First-principles data

At the DFT-r2SCAN level, HgNiF6 (R-3) shows a self-trapping energy of the electron polaron of 0.60 eV and an energy of the self-trapped electron level below the conduction band edge of 1.31 eV.